Q: What does r2SCAN+rVV10 give for a-Ge₁₃Se₆₂Te₂₅ (remark: a learned potential made the glass)?
A: The vibrational entropy at 300 K is 5.36 k_B per atom and the zero-point energy is 23.8 meV/atom.

Q: What does PET-MAD, harmonic, on a structure that the potential relaxed and DFT didn't give for Ta₇Si in C2/m, No. 12?
A: The ratio of the lowest phonon gap's upper edge to its lower (1 if there is no gap) by a learned potential is 1.87, the zero-point energy by a learned potential is 27.5 meV per atom and the vibrational entropy at 298 K by a learned potential is 297.6 J/(mol K).

Q: What does PBEsol+DMFT give for Ni₅Co in P6̄2m, No. 189 (+2% (0001) biaxial strain)?
A: The electronic heat capacity coefficient γ is 155.64 mJ/(mol K²).

Q: What does r2SCAN give for NiMn₄Ta₅ in P4/mmm, No. 123?
A: The energy above hull is 60 meV/atom, the cohesive energy is 5.84 eV/atom, the states at Fermi level is 0.49 per eV per atom, the unenhanced Sommerfeld coefficient is 11.6 mJ/(mol K²), the density is 13.88 g/cm³ and the formation energy with spin-orbit coupling is -0.119 eV/atom.

Task: estimate the r2SCAN+rVV10 result for Ti₄GaTe₈ in F4̄3m, No. 216.
Answer: energy above hull 13 meV/atom, cohesive energy 4.06 eV/atom, states at Fermi level 0.14 per eV per atom, unenhanced Sommerfeld coefficient 4.3 mJ/(mol K²), density 5.99 g/cm³ and formation energy with spin-orbit coupling -0.765 eV/atom

Q: What does r2SCAN give for Al₆ZnPd₅ in P2/m, No. 10?
A: The energy above hull is 55 meV/atom, the cohesive energy is 4.37 eV/atom, the states at Fermi level is 0.25 per eV per atom, the unenhanced Sommerfeld coefficient is 7.1 mJ/(mol K²) and the density is 7.37 g/cm³.

Task: estimate the r2SCAN result for Cu₂Mg₂Si in C2/c, No. 15.
Answer: energy above hull 90 meV/atom, cohesive energy 3.32 eV/atom, states at Fermi level 0.26 per eV per atom, unenhanced Sommerfeld coefficient 3.05 mJ/(mol K²) and density 4.42 g/cm³

Task: estimate the r2SCAN+rVV10 result for As₂O₂Cl₆ in P2₁/c, No. 14.
Answer: vibrational entropy (50 K) 55 J/(mol K), vibrational entropy (100 K) 124 J/(mol K), vibrational entropy (200 K) 231 J/(mol K), vibrational entropy (298 K) 310 J/(mol K), vibrational entropy (600 K) 468 J/(mol K) and vibrational entropy (1000 K) 592 J/(mol K)